Crystal	Symmetry	Functional	Result
tetragonal TaFeBiO6	P42nm, tetragonal	r²SCAN+U	plasma frequency 0.56 eV; rms Fermi velocity 2.00 ×10⁵ m/s; resistivity times mean free path 343 ×10⁻¹⁶ Ω m²; lowest plasma frequency 0.27 eV; highest plasma frequency 0.66 eV; resistivity times mean free path along best axis 255 ×10⁻¹⁶ Ω m²
orthorhombic CuIrHf4	Cmmm, orthorhombic	DFT-r2SCAN	states at the Fermi level 0.44 per eV per atom
trigonal NaKSO4	P3m1, trigonal	diffusion Monte Carlo on cohesion (with LDA's fixed nodes)	cohesive energy by diffusion Monte Carlo 4.26 eV per atom
tetragonal AlBe4Rh6Ni4Co	P4/mmm, tetragonal	DFT-r2SCAN	volume 11 Å³ per atom